Task: estimate the r2SCAN result for La3Ir2Cu3 (space group Cmcm).
Answer: plasma frequency 1.92 eV, rms Fermi velocity 2.36 ×10⁵ m/s, resistivity times mean free path 35.4 ×10⁻¹⁶ Ω m², lowest plasma frequency 1.76 eV, highest plasma frequency 2.09 eV and resistivity times mean free path along best axis 29.4 ×10⁻¹⁶ Ω m²

Task: estimate the r2SCAN result for ordered Hf0.5Ti2.5Zn2 (space group P4/mmm).
Answer: colour CIELAB (L*) 79, colour CIELAB (a*) 2, colour CIELAB (b*) 0.00 and colour CIELAB (C*) 2

Task: estimate the PBEsol result for MnAu6Ag2 (space group C2/m) (+1.2% biaxial strain in the (100) plane).
Answer: volume 16.8 Å³ per atom

Task: estimate the r2SCAN result for TiRh4ZnCdAl (space group P4mm) (+2% uniaxial strain along [001]).
Answer: mean transverse strain -0.712 %

Q: What does r2SCAN give for Ta40W40Si10C10 metallic glass (remark: a learned potential made the glass)?
A: The Kubo-Greenwood resistivity at 300 K is 176 μΩ cm.

Q: What does r2SCAN give for mazorite (tribasic barium phosphate)?
A: The density is 5.22 g/cm³, the energy above competing phases is -144 meV/atom and the cohesive energy is 5.89 eV/atom.
As measured, it has a density of 5.25 g/cm³.

Task: estimate the HSE06 + spin-orbit coupling result for Rb2PtTe2 (space group Immm).
Answer: undoped conductivity over relaxation time (900 K) 0.0011 ×10¹⁸ per Ω m s

Q: What does HSE06 + spin-orbit coupling give for conduction electrons in yttrium oxide fluoride (space group Pnma)?
A: The highest power factor over relaxation time (300 K) is 29 ×10¹⁰ W/(m K² s), the highest power factor over relaxation time (600 K) is 47 ×10¹⁰ W/(m K² s) and the highest power factor over relaxation time (900 K) is 55 ×10¹⁰ W/(m K² s).

Task: estimate the r2SCAN+rVV10 result for the Pa-3 CuS2(100)/Fm-3m LiH(100) interface (remark: this method failed a lab check: work of separation).
Answer: work of separation 0.360 J/m²

Q: What does r2SCAN give for V6GaP (space group Pm-3)?
A: The plasma frequency is 3.46 eV, the rms Fermi velocity is 2.34 ×10⁵ m/s, the resistivity times mean free path is 10.5 ×10⁻¹⁶ Ω m² and the spin polarisation of current is -6 %.

Task: estimate the r2SCAN result for Bi2CuNbO6 (space group P21/c).
Answer: r2SCAN gap without the coupling 1.45 eV

Q: What does r2SCAN give for Zr2AuAl3 (space group R-3m)?
A: The elastic constant (C11) is 251 GPa, the elastic constant (C12) is 65.1 GPa, the elastic constant (C13) is 77.7 GPa, the elastic constant (C33) is 265 GPa, the elastic constant (C44) is 87.6 GPa and the elastic constant (C14) is -4.5 GPa.

Task: estimate the r2SCAN+U+rVV10 shifted to the HSE06 gap result for chromium oxide bromide (space group Pmmn).
Answer: refractive index at long wavelengths 2.16, electronic permittivity 4.64, refractive index at 589 nm 2.25, birefringence at long wavelengths 0.198, birefringence at 589 nm 0.203 and Abbe number 15

Task: estimate the HSEsol result for Cs2CO3 (space group P21/c).
Answer: formation energy -1.84 eV per atom
In experiments on it, the formation enthalpy is -1119 kJ/mol, or -1.933 eV/atom (298 K).

Q: What does r2SCAN+rVV10 give for tetragonal zirconium oxide sulfide?
A: The density is 5.64 g/cm³, the energy above competing phases is 8 meV/atom and the cohesive energy is 6.81 eV/atom.
As measured, ZrOS (phase not stated) has a density of 4.87 g/cm³.

Task: estimate the r2SCAN result for Li3FeH7 (space group Cm).
Answer: electron mass (at 10° from the normal to the ab plane) 0.89 m_e, electron mass (at 10° from a) 1.8 m_e and electron mass (along b) 3.1 m_e

Q: What does r2SCAN+rVV10 give for NaHfVSe4 (space group Cm)?
A: The mean Bader charge (Na) is 0.86 e, the mean Bader charge (Hf) is 2.10 e, the mean Bader charge (V) is 1.42 e and the mean Bader charge (Se) is -1.09 e.

Task: estimate the PBEsol result for a neutral Nb-on-Pd antisite in NbFe4Pd (space group F-43m) (24-atom cell).
Answer: density of states within about 0.4 eV of the Fermi level 0.986 states/eV per atom, spin polarisation near the Fermi level -8.53 %, net spin moment of the cell 22.16 μB and largest spin moment on one atom 1.549 μB

Q: What does vdW-DF-cx give for Ba2Cu (space group R3m)?
A: The barrier to sliding is 1.29 meV/Å² and the barrier to sliding, at the harder gap if there are two is 1.29 meV/Å².

Task: estimate the r2SCAN result for Ba2NiPd3Sb4 (space group P-4m2).
Answer: states at the Fermi level per eV per atom of its element (Ba 5d) 0.46, states at the Fermi level per eV per atom of its element (Ni 3d) 1.05, states at the Fermi level per eV per atom of its element (Pd 4d) 0.29, states at the Fermi level per eV per atom of its element (Sb 5s) 0.046 and states at the Fermi level per eV per atom of its element (Sb 5p) 0.52

Task: estimate the r2SCAN result for the (20-1) surface of Mo25As19 (space group Cm).
Answer: surface energy 1.02 J/m²

Task: estimate the OFR2 result for VCuAl (space group P4/nmm) (remark: doubtful: it includes the strain energy of another functional's geometry).
Answer: formation energy -0.20 eV per atom

Q: What does r2SCAN give for Ho2Ru3Ge5 (space group Ibam)?
A: The colour CIELAB (L*) is 73, the colour CIELAB (a*) is -2, the colour CIELAB (b*) is 0.00 and the colour CIELAB (C*) is 2.

Task: estimate the anisotropic Eliashberg theory in r2SCAN result for Sc5AsSe4 (space group I4/m).
Answer: superconducting temperature by anisotropic Eliashberg theory in r2SCAN 2.0 K

Q: What does r2SCAN give for RaCu2O4 (space group I41/a)?
A: The mean Bader charge (Ra) is 1.66 e, the mean Bader charge (Cu) is 1.25 e and the mean Bader charge (O) is -1.04 e.

Task: estimate the r2SCAN result for Y2NbRu5B2 (space group P4/mbm).
Answer: resistivity times mean free path along worst axis 20.8 ×10⁻¹⁶ Ω m²

Q: What does r2SCAN+rVV10 give for VNi3P3 (space group Pnma)?
A: The net magnetic moment is 0.00 μB per atom.

Task: estimate the r2SCAN shifted to the HSE06 gap result for Ca6N3HI2 (space group P-3m1).
Answer: onset of direct absorption at 1 per μm 3.39 eV, theoretical onset above band gap 0.26 eV, onset of direct absorption at 10 per μm 3.66 eV, direct absorption at 589 nm 0.00 per μm and efficiency of an ideal solar cell 0.5 μm thick by direct absorption 1.7 %

Q: What does r2SCAN give for Sc6PdCu2 (space group Immm)?
A: The theoretical band gap is 0.00 eV.

Task: estimate the r2SCAN result for silicon diphosphate (space group P-1).
Answer: mean Bader basin volume (Si) 2.5 Å³, mean Bader basin volume (P) 2.7 Å³ and mean Bader basin volume (O) 14.1 Å³

Task: estimate the r2SCAN result for Eu2AmTaO6 (space group P21/c).
Answer: energy above hull 7 meV/atom, cohesive energy 6.43 eV/atom, density 9.46 g/cm³ and formation energy with spin-orbit coupling -3.274 eV/atom

Q: What does r2SCAN+rVV10 give for C14H6CaCuN2O8 (space group P21/c)?
A: The elastic constant (C11) is 31.1 GPa, the elastic constant (C12) is 19.1 GPa, the elastic constant (C13) is 25.9 GPa, the elastic constant (C22) is 94.0 GPa, the elastic constant (C23) is 13.0 GPa and the elastic constant (C33) is 32.8 GPa.